Calculated properties

1. Mg10Al6B (P-3m1): DFT-r2SCAN cell volume (Z = 1) 323.3 Å³
2. K2Pt5Cu43 (P3): DFT-r2SCAN cell volume 702.0 Å³, number of atoms in the cell 50